First-principles data

1. HfZn2Ga [P4/mmm]: Eliashberg theory (on r²SCAN's linear response, with PBEsol's spin-orbit correction) electronic heat capacity coefficient calculated with r2SCAN, after any correction for spin-orbit interaction 3.06 mJ/(mol K²), superconducting transition temperature from anisotropic Eliashberg theory in r2SCAN, including any correction for spin-orbit coupling 0.0 K, λep 0.25, r2SCAN superconducting transition temperature from isotropic Eliashberg theory including any spin-orbit correction 0.0 K, electron–phonon coupling constant times mean square phonon energy (r2SCAN, including any spin–orbit correction) 67 meV², ωln 14.5 meV
2. LaMnCoGe2 [I-4m2], (001) surface, ending in half a plane of La over Ge: r2SCAN work function φ 2.11 eV
3. TiS3 [Cmcm]: r²SCAN + SOC (remark: The undoped crystal's own electrons and holes change the coefficient by 10 μV/K or more up to 10¹⁹ per cm³ at 600 K and up to 10¹⁹ at 900 K, and the second set's often at heavier doping and lower temperature too. Those values hang on the gap, and on giving electrons and holes the same relaxation time. r2SCAN usually makes a gap too narrow. HSE06 gives these bands a gap of 1.00 eV) intrinsic carrier conc. (T = 300 K) 9e+15 per cm³, intrinsic carrier conc. (T = 600 K) 1.5e+18 per cm³, intrinsic carrier conc. (T = 900 K) 1.1e+19 per cm³
4. Na4AlGaF10 [C2/m]: PBEsol strong-absorption onset (α = 10 μm⁻¹) 6.789 eV, R(589 nm) 2.565 %, refractive index at a wavelength of 589 nm 1.381, k at 589 nm 0.000, refractive index at a wavelength of 193 nm 1.592, k at 193 nm 0.077
5. PKU-5 (Al4B6O15): derived from r²SCAN and from diffusion Monte Carlo on cohesion (with LDA's fixed nodes) cohesive energy per unit volume from diffusion Monte Carlo 0.677 eV/Å³
6. Ca5ZnO6 [C2/m], Ca vacancy, site 2a at 0 0 0, in the growth that favours it most: r²SCAN with HSE06 band edges (remark: further charges may be stable) formation energy in the +2 charge state with the Fermi level at the valence band maximum 1.88 eV, formation energy in the +1 charge state with the Fermi level at the valence band maximum 2.86 eV, formation energy in the 0 charge state with the Fermi level at the valence band maximum 3.58 eV, formation energy in the -1 charge state with the Fermi level at the valence band maximum 3.83 eV, formation energy in the -2 charge state with the Fermi level at the valence band maximum 4.95 eV
7. monolayer PtSe2 on a TiN(110) electrode: r²SCAN+rVV10 (remark: the sheet didn't stay whole) unrelaxed separation energy per unit area 1.565 J/m2, monolayer–substrate separation 2.486 Å, work function Φ of the contact 3.100 eV, vacuum level (VL) shift due to the added sheet 1.711 eV
8. Sr2PO3N [Pnma], interstitial H: HSE06 trap level Et − Ev (-/+) 3.44 eV, trap depth Ec − Et (-/+) 1.81 eV
9. Ba3As2P4O16 [C2/c], H interstitial, under the most favorable growth conditions for the defect: r²SCAN with HSE06 band edges (remark: further charges may be stable) formation energy ΔEf with the Fermi level at the center of the bandgap 1.13 eV
10. Na2TiCrSe4 [P2/m]: PBEsol net magnetic moment μ 0.50 μB per atom
11. Sr2ZnIrO6 [I4/m]: HSE06 computed Eg^dir 2.03 eV
12. BaAgSb [P-6m2]: r²SCAN+rVV10 E_above_hull 33 meV per atom, energy of cohesion 3.62 eV/atom, density 6.46 g cm⁻³, SOC-corrected formation energy -0.893 eV/atom
13. Li4Y3PuTe8 [R-3m]: r²SCAN+rVV10 saturation magnetic polarisation Js 0.13 T
14. Fr3KCd2F9 [P-3m1]: r2SCAN formation enthalpy -2.58 eV/atom
15. V2O3 [C2/c]: r²SCAN+U maximum local moment m_max 1.46 μ_B, saturation magnetic polarisation Js 0.00 T, energy of the lowest non-ferromagnetic order relative to the ferromagnetic state -28 meV per magnetic atom; vs expt.: ordered moment = 1.2 μB (monoclinic, for V, antiferromagnetic phase)
16. Ni4AlGe [Pmc2_1]: r2SCAN average partial charge on nickel by Bader partitioning -0.53 e, average partial charge on aluminum by Bader partitioning 1.98 e, average partial charge on germanium by Bader partitioning 0.12 e